crystal, symmetry, method, result
Nb₄MnPt₅, P4/mmm, r2SCAN, unit cell volume 158.7 Å³; number of formula units Z 1
AsCl₅, P2₁/c, r2SCAN+D3(BJ), unit cell volume 697.5 Å³; number of atoms in the cell 24
Be₂(HPO₃)(H₂PO₂)₂, Cm, PBE, unit cell volume 721.8 Å³; number of formula units Z 2
Li₃Ga₃N₄, I4̄2m, HSE06, unit cell volume (Z = 2) 198.4 Å³
Hg₃AsS₄Cl, P31c, r2SCAN+rVV10, unit cell volume 440.5 Å³; number of formula units Z 2
Cr₄C₃N, Pmm2, r2SCAN, unit cell volume (Z = 1) 64.80 Å³
In2Ga4P2Sb3As, P1, PET-OMAD-S (machine-learned potential), unit cell volume 315.0 Å³; number of atoms in the cell 12; volume per atom 26.25 Å³
Sr2C, P42/mnm, r2SCAN+D3, unit cell volume (Z = 2) 178.5 Å³
Ca₃Ag₄Al₂, C2/m, r2SCAN, unit cell volume (18 atoms) 414.2 Å³; volume per atom 23.01 Å³
Ag₈Cd, I4/mmm, HSE06, unit cell volume (18 atoms) 324.5 Å³
V3C, Pnma, r2SCAN, unit cell volume 174.2 Å³; number of atoms in the cell 16
FeCo₃Ni₄, R3m, PBEsol, unit cell volume (hexagonal axes) 251.4 Å³; number of formula units Z 3
ZrWN, P3m1, PBE, unit cell volume 42.35 Å³; number of atoms in the cell 3
Fr₂Se₃, Cmc2₁, PET-MAD-S 1.6+D3(BJ) (machine-learned potential), unit cell volume 784.7 Å³; number of atoms in the cell 20; volume per atom 39.24 Å³
BaTiH4, R-3m, rMS-RPBEl, unit cell volume (hexagonal axes) 216.6 Å³; number of formula units Z 3
KBiPb₂O₆, I4̄2m, r2SCAN+rVV10, unit cell volume (Z = 2) 290.7 Å³